First-principles data

## Pt/Ir(111), 300 °C, 10000 Pa
RPBE results
energy change of the most favourable swap with the second atomic layer: 0.62 eV
forward barrier of the O + H step: 0.84 eV
barrier height for OH + H: 0.28 eV

## Pd3Zn/Rh(111) (ε = −1%, T = 285 °C)
PBE results
energy change of the most favourable swap with the second atomic layer: 0.41 eV
CO adsorption energy E_ads: -1.53 eV
frequency of the M–CO stretching mode for atop-bound CO: 435 cm^-1
C-O stretch freq. (CO, top site): 2056 cm^-1